Simulation summary

Calculations on MnCrO(AsO4) (C2/c) with DFT-r2SCAN yield a largest atomic moment of 4.16 μB, a magnetisation of 0.25 T and a lead of parallel spins over the best other order of -79 meV per magnetic atom.

Calculations on ordered Ti0.5Hf0.5C (P4/mmm) with DFT-r2SCAN yield a bulk modulus of 247 GPa.

With HSE06@PBE, we obtain for the Cd3SeTe2 (11-20) surface (P3m1) (film 9.2 angstroms in thickness) a computed smallest direct gap of 1.944 eV.

With DFT-PBEsol, we obtain for SrGaGeH (P3m1) a volume of 18.6 Å³/atom.

Calculations on HfMn2B4 (Immm) with DFT-r2SCAN yield a volume of 9.2 Å³/atom.

Calculations on Co4Sb2O7 (P3m1) with r2SCAN+U yield a volume of 15.0 Å³/atom.

Calculations on CuSb2Te2I (P-3m1) with r2SCAN, for the best-conducting or the mean polarisation (remark: above a zero of ε1 at 0.95 eV that is too damped to count) yield an energy of the lowest plasmon for the best-conducting or the mean polarisation of 16.29 eV.

With DFT-r2SCAN, we obtain for CuMnWS4 (P-42c) a density of 4.24 g/cm³, an energy above competing phases of 177 meV/atom and a cohesive energy of 4.46 eV/atom.